DFT results

Within r2SCAN, CsCo2P2 (I4/mmm) is found to have an unscreened free-carrier plasma energy ħω_p of 3.19 eV, a lowest principal unscreened plasma frequency of 1.02 eV, a first (lowest) plasmon energy of 13.41 eV, a solar absorptance at zero transmittance of 60 %, a visible transmittance T_vis at a film thickness of 10 nm of 35 % and a width of the hyperbolic region of 0.24 eV.
Within r2SCAN, Zr2MnAu (No. 123) is found to have an imaginary part of the interband dielectric function at 3 eV of 11 and an imaginary part of the interband dielectric function at 5 eV of 7.9.
La8Bi3SbTe4 (No. 166) was studied in r2SCAN+rVV10, where its Sb quadrupolar coupling constant CQ (absolute value) equals 19.7 MHz and its Sb NQR frequency ν_NQR (highest line) equals 5.90 MHz.
Within r2SCAN, Ca2Au9Bi (No. 166) is found to have a partial DOS of Ca 3d states at EF per eV and Ca atom of 0.21, a partial DOS of Au 5d states at EF per eV and Au atom of 0.058, a partial DOS of Bi 6s states at EF per eV and Bi atom of 0.013 and a partial DOS of Bi 6p states at EF per eV and Bi atom of 0.60.
TiV5(PO4)6 (No. 1) was studied in HSE06, where its theoretical minimum direct energy gap equals 0.60 eV.
Within HSE06, Y_Si in amorphous O0.4545Si0.3636N0.1818 (avg. over sites) (remark: this method missed its lab check in oxides; a learned potential made the glass; HSE06 spreads holes too much in silica) is found to have an ε_vert(0→-1) − E_VBM of 2.96 eV and an EC − Et, vertical transition 0 → -1 of 2.61 eV.
Within r2SCAN, the (201) facet of HoNiCu4 (No. 65) (spin polarisation off) is found to have an E_vac − EF of 4.1 eV.
Within HSE06, AlPS2Se2 (No. 1) is found to have a conduction-band effective mass of 0.77 m_e.